DFT results

1. ErCoC [P42/mmc], +0.8% uniaxial strain along [100]: PBEsol+DMFT electronic heat capacity coefficient γ 15.402 mJ/(mol K²)
2. RuZn₆ [Fm-3m, cubic]: PBEsol+DMFT electronic heat capacity coefficient γ 6.867 mJ/(mol K²)
3. Ru₄CoNi₃ [Imm2, orthorhombic], external pressure of 20 GPa: PBEsol+DMFT electronic heat capacity coefficient γ 32.912 mJ/(mol K²)
4. MgCuZn₂Se₄ [I-42m, tetragonal], +1% uniaxial strain parallel to [100]: PBEsol+DMFT electronic heat capacity coefficient γ 9.952 mJ/(mol K²)
5. Co₃PdNi [R3m, rhombohedral], (11-20) facet, 5.1 Å thick: PBEsol+DMFT electronic heat capacity coefficient γ 116.30 mJ/(mol K²)
6. LaFeGe3 [I4mm], -0.75% biaxial strain in the (001) plane: PBEsol+DMFT electronic heat capacity coefficient γ 6.625 mJ/(mol K²)
7. TiNbCo₄Ag₂ [P-4m2, tetragonal]: PBEsol+DMFT electronic heat capacity coefficient γ 26.296 mJ/(mol K²)
8. CoNi₃Cu₂ [P4mm, tetragonal]: PBEsol+DMFT electronic heat capacity coefficient γ 84.78 mJ/(mol K²)